Simulation summary

According to r²SCAN, orthorhombic Sc2FeCo2 [Immm, #71] (remark: metallic, and in good metals electrons carry most of the heat) has a bulk over shear modulus of 3.08, a longitudinal sound speed of 5.39 km/s, a transverse sound speed of 2.57 km/s, a mean sound speed of 2.89 km/s, a Debye temperature of 345 K and a minimum lattice thermal conductivity of 0.94 W/(m K).
At the r²SCAN level, orthorhombic La4NS3 [Cmmm, #65] (remark: metallic, and in good metals electrons carry most of the heat) shows a bulk over shear modulus of 1.83, a longitudinal sound speed of 5.18 km/s, a transverse sound speed of 2.91 km/s, a mean sound speed of 3.24 km/s, a Debye temperature of 336 K and a minimum lattice thermal conductivity of 0.74 W/(m K).
According to r²SCAN, monoclinic ZnWO4 [P2_1/c, #14] has a bulk over shear modulus of 2.19, a longitudinal sound speed of 6.18 km/s, a transverse sound speed of 3.29 km/s, a mean sound speed of 3.68 km/s, a Debye temperature of 491 K and a minimum lattice thermal conductivity of 1.4 W/(m K).
According to r2SCAN+U, triclinic Cr7TiO12 [P1, #1] has a bulk over shear modulus of 2.11, a longitudinal sound speed of 8.55 km/s, a transverse sound speed of 4.61 km/s, a mean sound speed of 5.14 km/s, a Debye temperature of 715 K and a minimum lattice thermal conductivity of 2.2 W/(m K).
At the r²SCAN level, YFe2B6 [Immm] (remark: metallic, and in good metals electrons carry most of the heat) shows a bulk over shear modulus of 1.26, a longitudinal sound speed of 8.92 km/s, a transverse sound speed of 5.54 km/s, a mean sound speed of 6.10 km/s, a Debye temperature of 877 K and a minimum lattice thermal conductivity of 2.6 W/(m K).
At the r²SCAN level, Suzuki phase Li6MgBr8 shows a bulk over shear modulus of 1.54, a longitudinal sound speed of 3.62 km/s, a transverse sound speed of 2.14 km/s, a mean sound speed of 2.37 km/s, a Debye temperature of 251 K and a minimum lattice thermal conductivity of 0.56 W/(m K).
At the r²SCAN level, L21 ErAu2In (remark: metallic, and in good metals electrons carry most of the heat) shows a bulk over shear modulus of 4.38, a longitudinal sound speed of 3.19 km/s, a transverse sound speed of 1.34 km/s, a mean sound speed of 1.51 km/s, a Debye temperature of 164 K and a minimum lattice thermal conductivity of 0.44 W/(m K).
According to r2SCAN+U, rhombohedral Ag7NiF12 [R-3, #148] (remark: metallic, and in good metals electrons carry most of the heat) has a bulk over shear modulus of 2.89, a longitudinal sound speed of 2.79 km/s, a transverse sound speed of 1.36 km/s, a mean sound speed of 1.52 km/s, a Debye temperature of 166 K and a minimum lattice thermal conductivity of 0.41 W/(m K).
According to r2SCAN+rVV10, rhombohedral Ba4AuSb2 [R-3m, #166] (remark: metallic, and in good metals electrons carry most of the heat) has a bulk over shear modulus of 2.42, a longitudinal sound speed of 2.85 km/s, a transverse sound speed of 1.47 km/s, a mean sound speed of 1.65 km/s, a Debye temperature of 144 K and a minimum lattice thermal conductivity of 0.28 W/(m K).
At the r²SCAN level, TiTa3Mn4 [P4/mmm] (remark: metallic, and in good metals electrons carry most of the heat) shows a bulk over shear modulus of 2.27, a longitudinal sound speed of 5.44 km/s, a transverse sound speed of 2.87 km/s, a mean sound speed of 3.21 km/s, a Debye temperature of 397 K and a minimum lattice thermal conductivity of 1.1 W/(m K).
At the r²SCAN level, Sc2Pt3Si2 [Pbam] (remark: metallic, and in good metals electrons carry most of the heat) shows a bulk over shear modulus of 1.82, a longitudinal sound speed of 5.35 km/s, a transverse sound speed of 3.01 km/s, a mean sound speed of 3.35 km/s, a Debye temperature of 396 K and a minimum lattice thermal conductivity of 1.0 W/(m K).
At the r²SCAN level, ZrS [I41md] shows a bulk over shear modulus of 1.51, a longitudinal sound speed of 6.97 km/s, a transverse sound speed of 4.14 km/s, a mean sound speed of 4.58 km/s, a Debye temperature of 521 K and a minimum lattice thermal conductivity of 1.2 W/(m K).
According to r²SCAN, Pr5Ru2O12 [C2/m] has a bulk over shear modulus of 2.42, a longitudinal sound speed of 6.04 km/s, a transverse sound speed of 3.12 km/s, a mean sound speed of 3.49 km/s, a Debye temperature of 422 K and a minimum lattice thermal conductivity of 1.1 W/(m K).
According to r²SCAN, monoclinic Mg4In7Bi [C2/m, #12] (remark: metallic, and in good metals electrons carry most of the heat) has a bulk over shear modulus of 4.46, a longitudinal sound speed of 2.99 km/s, a transverse sound speed of 1.24 km/s, a mean sound speed of 1.40 km/s, a Debye temperature of 143 K and a minimum lattice thermal conductivity of 0.36 W/(m K).
According to r²SCAN, rhombohedral Mg2AgZn16 [R3m, #160] (remark: metallic, and in good metals electrons carry most of the heat) has a bulk over shear modulus of 3.68, a longitudinal sound speed of 4.11 km/s, a transverse sound speed of 1.84 km/s, a mean sound speed of 2.07 km/s, a Debye temperature of 248 K and a minimum lattice thermal conductivity of 0.70 W/(m K).
At the r²SCAN level, Mn24Fe5 [Fmm2] (remark: metallic, and in good metals electrons carry most of the heat) shows a bulk over shear modulus of 1.61, a longitudinal sound speed of 4.43 km/s, a transverse sound speed of 2.58 km/s, a mean sound speed of 2.86 km/s, a Debye temperature of 356 K and a minimum lattice thermal conductivity of 0.93 W/(m K).
At the r2SCAN+rVV10 level, monoclinic LiGaBr4 [P2_1/c, #14] shows a bulk over shear modulus of 1.60, a longitudinal sound speed of 2.56 km/s, a transverse sound speed of 1.49 km/s, a mean sound speed of 1.65 km/s, a Debye temperature of 162 K and a minimum lattice thermal conductivity of 0.34 W/(m K).
At the r2SCAN+rVV10 level, Er(OH)2Cl [P21/m] shows a bulk over shear modulus of 1.84, a longitudinal sound speed of 4.36 km/s, a transverse sound speed of 2.45 km/s, a mean sound speed of 2.73 km/s, a Debye temperature of 361 K and a minimum lattice thermal conductivity of 1.0 W/(m K).
At the r2SCAN+rVV10 level, triclinic BiAlBr6 [P-1, #2] shows a bulk over shear modulus of 1.98, a longitudinal sound speed of 2.18 km/s, a transverse sound speed of 1.20 km/s, a mean sound speed of 1.33 km/s, a Debye temperature of 124 K and a minimum lattice thermal conductivity of 0.25 W/(m K).
At the r²SCAN level, orthorhombic Ba2YScO5 [Cmc2_1, #36] shows a bulk over shear modulus of 1.88, a longitudinal sound speed of 4.79 km/s, a transverse sound speed of 2.67 km/s, a mean sound speed of 2.97 km/s, a Debye temperature of 347 K and a minimum lattice thermal conductivity of 0.87 W/(m K).
According to r²SCAN, NbMoPd4 [Pmmm] (remark: metallic, and in good metals electrons carry most of the heat) has a bulk over shear modulus of 2.42, a longitudinal sound speed of 5.59 km/s, a transverse sound speed of 2.89 km/s, a mean sound speed of 3.23 km/s, a Debye temperature of 389 K and a minimum lattice thermal conductivity of 1.0 W/(m K).
At the r²SCAN level, monoclinic NiPd2Cu6 [C2/m, #12] (remark: metallic, and in good metals electrons carry most of the heat) shows a bulk over shear modulus of 2.94, a longitudinal sound speed of 5.01 km/s, a transverse sound speed of 2.42 km/s, a mean sound speed of 2.73 km/s, a Debye temperature of 353 K and a minimum lattice thermal conductivity of 1.0 W/(m K).
According to r²SCAN, tetragonal ScCo2P2 [I4/mmm, #139] (remark: metallic, and in good metals electrons carry most of the heat) has a bulk over shear modulus of 1.68, a longitudinal sound speed of 7.35 km/s, a transverse sound speed of 4.23 km/s, a mean sound speed of 4.70 km/s, a Debye temperature of 601 K and a minimum lattice thermal conductivity of 1.6 W/(m K).
At the r²SCAN level, hexagonal CaPdCu4 [P-6m2, #187] (remark: metallic, and in good metals electrons carry most of the heat) shows a bulk over shear modulus of 2.43, a longitudinal sound speed of 4.86 km/s, a transverse sound speed of 2.50 km/s, a mean sound speed of 2.80 km/s, a Debye temperature of 336 K and a minimum lattice thermal conductivity of 0.89 W/(m K).
At the r2SCAN+U+rVV10 level, triclinic C14H28CoN2O12 [P-1, #2] shows a bulk over shear modulus of 2.22, a longitudinal sound speed of 4.65 km/s, a transverse sound speed of 2.47 km/s, a mean sound speed of 2.76 km/s, a Debye temperature of 405 K and a minimum lattice thermal conductivity of 1.3 W/(m K).
According to r²SCAN, orthorhombic Ti5VMn6 [Immm, #71] (remark: metallic, and in good metals electrons carry most of the heat) has a bulk over shear modulus of 1.14, a longitudinal sound speed of 4.82 km/s, a transverse sound speed of 3.07 km/s, a mean sound speed of 3.37 km/s, a Debye temperature of 419 K and a minimum lattice thermal conductivity of 1.1 W/(m K).
According to r²SCAN, orthorhombic Sc2NiIrIn4 [Amm2, #38] (remark: metallic, and in good metals electrons carry most of the heat) has a bulk over shear modulus of 3.10, a longitudinal sound speed of 4.21 km/s, a transverse sound speed of 2.00 km/s, a mean sound speed of 2.25 km/s, a Debye temperature of 248 K and a minimum lattice thermal conductivity of 0.63 W/(m K).
According to r2SCAN+rVV10, rhombohedral KNdTe2 [R-3m, #166] has a bulk over shear modulus of 1.59, a longitudinal sound speed of 3.36 km/s, a transverse sound speed of 1.96 km/s, a mean sound speed of 2.18 km/s, a Debye temperature of 195 K and a minimum lattice thermal conductivity of 0.37 W/(m K).
At the r²SCAN level, tetragonal Ba2Zn3GaAl4 [P-4m2, #115] (remark: metallic, and in good metals electrons carry most of the heat) shows a bulk over shear modulus of 1.47, a longitudinal sound speed of 4.63 km/s, a transverse sound speed of 2.76 km/s, a mean sound speed of 3.06 km/s, a Debye temperature of 323 K and a minimum lattice thermal conductivity of 0.71 W/(m K).
According to r²SCAN, spinel CuHf2S4 (remark: metallic, and in good metals electrons carry most of the heat) has a bulk over shear modulus of 2.66, a longitudinal sound speed of 4.72 km/s, a transverse sound speed of 2.36 km/s, a mean sound speed of 2.65 km/s, a Debye temperature of 293 K and a minimum lattice thermal conductivity of 0.72 W/(m K).
At the r²SCAN level, tetragonal SrLaPd5Ge2 [P4/mmm, #123] (remark: metallic, and in good metals electrons carry most of the heat) shows a bulk over shear modulus of 4.10, a longitudinal sound speed of 3.79 km/s, a transverse sound speed of 1.63 km/s, a mean sound speed of 1.84 km/s, a Debye temperature of 204 K and a minimum lattice thermal conductivity of 0.54 W/(m K).
According to r²SCAN, orthorhombic La3GaSn6 [Cmmm, #65] (remark: metallic, and in good metals electrons carry most of the heat) has a bulk over shear modulus of 1.95, a longitudinal sound speed of 3.64 km/s, a transverse sound speed of 2.01 km/s, a mean sound speed of 2.24 km/s, a Debye temperature of 219 K and a minimum lattice thermal conductivity of 0.46 W/(m K).